Computed values

compound & symmetry & theory & result \\
\hline
magnesium mercury telluride (Mg5HgTe6) & P3m1, No. 156 & PET-OMat-S (machine-learned potential) & volume of the conventional unit cell (Z = 1) 419.4 Å³ \\
sodium nickel vanadium sulfide (Na2NiVS4) & P-1, No. 2 & DFT-r2SCAN & unit cell volume 343.8 Å³; number of atoms in the cell 16; volume per atom 21.49 Å³ \\